Simulation summary

Formula & Symmetry & Functional & Result & lab value \\
\hline
InMgNa2 & #216 & r2SCAN meta-GGA & ΔE_hull 12 meV atom⁻¹; cohesion energy 1.69 eV/atom; Fermi-level density of states 0.40 per eV per atom; bare electronic specific heat coefficient γ 3.76 mJ/(mol K²); density ρ 3.03 g cm⁻³ & - \\
Ga6Fe6Dy & #71 & r2SCAN meta-GGA & ΔE_hull 0.0 meV atom⁻¹; Fermi-level density of states 0.40 per eV per atom; bare electronic specific heat coefficient γ 12.2 mJ/(mol K²); density ρ 8.25 g cm⁻³; net magnetic moment excluding 4f moments 13.09 μB per formula unit & - \\
La7Sb & Fm-3m & r2SCAN meta-GGA & ΔE_hull 83 meV atom⁻¹; cohesion energy 4.08 eV/atom; Fermi-level density of states 0.97 per eV per atom; bare electronic specific heat coefficient γ 18.24 mJ/(mol K²); density ρ 6.81 g cm⁻³; E_form (SOC) -0.322 eV/atom & - \\
Ag4ScLa5 & #123 & r2SCAN meta-GGA & ΔE_hull 32 meV atom⁻¹; cohesion energy 3.70 eV/atom; Fermi-level density of states 0.90 per eV per atom; bare electronic specific heat coefficient γ 21.3 mJ/(mol K²); density ρ 6.82 g cm⁻³ & - \\
PtTe5 & #65 & r²SCAN+rVV10 & ΔE_hull 80 meV atom⁻¹; cohesion energy 3.24 eV/atom; Fermi-level density of states 0.24 per eV per atom; bare electronic specific heat coefficient γ 3.42 mJ/(mol K²); density ρ 7.70 g cm⁻³; E_form (SOC) -0.113 eV/atom & - \\
AlGa2Pd & #63 & r2SCAN meta-GGA & ΔE_hull 106 meV atom⁻¹; cohesion energy 3.70 eV/atom; Fermi-level density of states 0.22 per eV per atom; bare electronic specific heat coefficient γ 2.12 mJ/(mol K²); density ρ 6.95 g cm⁻³ & - \\
Al2InY8 & #71 & r2SCAN meta-GGA & ΔE_hull 93 meV atom⁻¹; cohesion energy 4.10 eV/atom; Fermi-level density of states 0.73 per eV per atom; bare electronic specific heat coefficient γ 18.9 mJ/(mol K²); density ρ 4.65 g cm⁻³ & - \\
ordered Ta0.5Nb0.5 & #65 & r2SCAN meta-GGA & ΔE_hull 9 meV atom⁻¹; cohesion energy 7.19 eV/atom; Fermi-level density of states 1.34 per eV per atom; bare electronic specific heat coefficient γ 3.16 mJ/(mol K²); density ρ 12.6 g cm⁻³; E_form (SOC) 0.001 eV/atom & Ta0.5Nb0.5 (alloy, Im-3m): Sommerfeld coefficient = 6.3 mJ/(mol K²) \\
Ga3CuIr4 & #139 & r2SCAN meta-GGA & ΔE_hull 6 meV atom⁻¹; cohesion energy 5.46 eV/atom; Fermi-level density of states 0.29 per eV per atom; bare electronic specific heat coefficient γ 5.36 mJ/(mol K²); density ρ 15.96 g cm⁻³; E_form (SOC) -0.325 eV/atom & - \\
Pd4Zr3P4 & #71 & r2SCAN meta-GGA & ΔE_hull 83 meV atom⁻¹; cohesion energy 5.27 eV/atom; Fermi-level density of states 0.28 per eV per atom; bare electronic specific heat coefficient γ 7.3 mJ/(mol K²); density ρ 7.77 g cm⁻³ & - \\
AgV3 & #65 & r2SCAN meta-GGA & ΔE_hull 147 meV atom⁻¹; cohesion energy 4.07 eV/atom; Fermi-level density of states 0.93 per eV per atom; bare electronic specific heat coefficient γ 8.80 mJ/(mol K²); density ρ 7.53 g cm⁻³ & - \\
Pd12MnTi3 & #123 & r2SCAN meta-GGA & ΔE_hull 0.0 meV atom⁻¹; cohesion energy 4.76 eV/atom; Fermi-level density of states 0.30 per eV per atom; bare electronic specific heat coefficient γ 11.4 mJ/(mol K²); density ρ 10.35 g cm⁻³ & - \\